{"formula": "Ni₂GeS₄", "sg": "Fd3̄m", "xc": "hybrid DFT (HSE06)", "unit cell volume [Å³]": 924.5, "number of formula units Z": 8}
{"formula": "Cd₃HgSe₄", "sg": "P4̄3m", "xc": "r2SCAN+D3(BJ)", "volume of the unit cell [Å³]": 228.4, "number of formula units Z": 1, "volume per atom [Å³]": 28.54}
{"formula": "sodium zinc orthosilicate (Na₂ZnSiO₄)", "sg": "Pc", "xc": "DFT (r2SCAN)", "cell volume (16 atoms) [Å³]": 199.4}
{"formula": "Na₃HF₂", "sg": "C2/m", "xc": "PET-OMat-S (machine-learned potential)", "conventional cell volume [Å³]": 317.5, "number of atoms in the cell": 24, "volume per atom [Å³]": 13.23}